DFT results

compound  symmetry  case  functional  remark  result
HfO2  -  Cu migration by the interstitial mechanism, monoclinic, charge +1  RPA+ on HSE06's orbitals  this method missed its lab check  ΔEm for migration in the (1 0 0) plane 2.04 eV
zinc blende gallium monoarsenide  -  Cl_i diffusion, singly negative  r2SCAN  not checked against measurements  three-dimensional diffusion barrier 0.84 eV
wurtzite zinc monoxide  -  Fe_i diffusion, doubly positive, unpaired electrons: 4  RPA+ on r2SCAN's orbitals  this method missed its lab check  ΔEm for migration in the (0 0 1) plane 0.55 eV
MnCu3  Pm-3m  Cu_i diffusion, path: the easiest  r2SCAN on a learned potential's paths  -  migration barrier 0.08 eV
tetragonal zirconium(IV) oxide  -  N_i diffusion, triply positive  CCSD(T) embedded in RPA+  The lowest form's or the saddle's largest moves, in the smaller cell and then in HSE06, add up to over 0.8 Å, so HSE06's value is less sure; In earlier runs, with structures that HSE06 relaxed itself, its barrier was 1.01 eV, so r2SCAN's may not suit this or the later methods; this method missed its lab check  three-dimensional diffusion barrier 0.95 eV
SnO2  P42/mnm  Ti migration by the interstitial mechanism, rutile, charge +3, unpaired electrons: 1  HSE06  At the lowest form or the saddle a carrier is only weakly bound, and spreads over much of the supercell  migration barrier Em in the [0 0 1] direction 0.95 eV
θ-aluminum(III) oxide  C2/m  Cr_i diffusion, triply positive, unpaired electrons: 3  HSE06  r2SCAN's barrier changed by +0.47 eV from the smaller supercell to the larger, so it may not be converged in the cell's size; In r2SCAN a form with the displaced host atom further from the guest, or the host further rearranged, lies up to 0.2 eV below the lowest compact form  migration barrier Em in the [0 1 0] direction 1.67 eV
wurtzite aluminium nitride  -  Ge_i diffusion, net charge +4  RPA+ on HSE06's orbitals  In r2SCAN a form with the displaced host atom further from the guest, or the host further rearranged, lies up to 0.5 eV below the lowest compact form; this method missed its lab check  ΔEm for migration in the (0 0 1) plane 2.63 eV
wurtzite beryllium monoxide  -  Ti_i diffusion, doubly positive, unpaired electrons: 2  HSE06  this method missed its lab check  ΔEm for migration in the (0 0 1) plane 1.12 eV
FeB-type titanium monosilicide  Pnma  Si_i diffusion, path: the easiest  r2SCAN on a learned potential's paths  -  migration barrier 0.71 eV
CaF2  Fm-3m  Al migration by the interstitial mechanism, fluorite-type, charge +3  r2SCAN  2 of the search's elastic bands or relaxations gave no result, which could hide a lower path  three-dimensional migration energy 1.90 eV
zinc blende cadmium(II) telluride  F-43m  Cl_i diffusion, singly negative  r2SCAN  -  three-dimensional migration energy 0.83 eV
Co4Al3Ge  Pmmm  Co migration by the interstitial mechanism, path: the easiest  r2SCAN on a learned potential's paths  -  migration barrier 0.05 eV
orthorhombic disilicon dinitride oxide  -  H_i diffusion, singly negative  RPA+ on r2SCAN's orbitals  this method missed its lab check  activation energy for migration along [0 1 0] 0.94 eV
Bi2WO6 (bismuth tungsten oxide)  Aea2  O diffusion via vacancies, ion charge: -2, path: the easiest  r2SCAN on a learned potential's paths  -  migration barrier 0.39 eV
Sc2O3  Ia-3  Zr migration by the interstitial mechanism, bixbyite, charge +4  r2SCAN  -  three-dimensional migration energy 2.73 eV